DFT results

| Compound | Space group | Method | Magnitude of the Ti quadrupole coupling constant [MHz] | Highest Ti NQR frequency [MHz] | Principal component of the electric field gradient at the nickel site [×10²¹ V/m²] | Nickel electric field gradient (EFG) asymmetry parameter | Magnitude of the Ni quadrupole coupling constant [MHz] | Highest Ni NQR frequency [MHz] |
|---|---|---|---|---|---|---|---|---|
| Sc₂TiNi₂ | P4/mbm | DFT-r2SCAN | 19.1 | 4.10 | 6.54 | 0.42 | 25.6 | 13.2 |